Within MACE-MPA-0 (machine-learned potential), CaGd2Zn6 (P6/mmm) is found to have a volume of the unit cell (Z = 1) of 191.3 Å³ and a volume per atom of 21.25 Å³.
monoclinic Cd5S4Se (Cm) was studied in PBEsol, where its cell volume V equals 510.0 Å³ and its number of formula units Z equals 2.
cubic Pd2AgZn (Fm-3m) was studied in rVV10, where its cell volume V equals 252.0 Å³ and its number of formula units Z equals 4.
triclinic Al3VO6 (P-1) was studied in r²SCAN+U, where its volume of the conventional unit cell (20 atoms) equals 178.4 Å³ and its volume per atom equals 8.920 Å³.
Within HSE06, BaSrCdB2O6 (Cm) is found to have a volume of the unit cell of 288.5 Å³ and a number of formula units Z of 2.
trigonal LaCoTeO6 (P312) was studied in r²SCAN+U, where its unit cell volume equals 116.5 Å³ and its number of formula units Z equals 1.
Within SevenNet-l3i5 (machine-learned potential), cubic nickel (Ni) (Im-3m) is found to have a conventional cell volume (2 atoms) of 21.73 Å³.
Within LDA, epsilon-Bi2O3 (Pccn) is found to have a volume of the conventional unit cell (Z = 4) of 340.8 Å³ and a volume per atom of 17.04 Å³.
Within PBEsol, monoclinic TlCu3O2 (P2) is found to have a unit cell volume (Z = 2) of 188.1 Å³.
Within r2SCAN, orthorhombic GdRhIn2 (Cmcm) is found to have a cell volume (16 atoms) of 349.9 Å³.
Within r2SCAN, monoclinic Ag4PtCu3 (C2/m) is found to have a cell volume V (Z = 2) of 240.0 Å³ and a volume per atom of 15.00 Å³.
tetragonal RbCs2TeF (P4/mmm) was studied in HSE06, where its unit-cell volume (5 atoms) equals 193.1 Å³ and its volume per atom equals 38.61 Å³.